Ge₅₀Se₂₇Te₁₈Sb₅ glass
functional: r2SCAN with HSE06's shift
remark: a learned potential made the glass; this method failed a lab check: Tauc gap, between like materials
calculated Tauc bandgap Eg: 0.564 eV

Pd₇ZnSb₂Te₂ in I4/mmm
functional: r2SCAN meta-GGA
5p-projected electron count per Sb site in the occupied bands: 3.2
barycentre of the filled part of the Sb 5p band referenced to the Fermi energy: -3.28 eV
5s-projected electron count per Te site in the occupied bands: 1.8
barycentre of the filled part of the Te 5s band referenced to the Fermi energy: -11.58 eV
5p-projected electron count per Te site in the occupied bands: 4.1
barycentre of the filled part of the Te 5p band referenced to the Fermi energy: -3.37 eV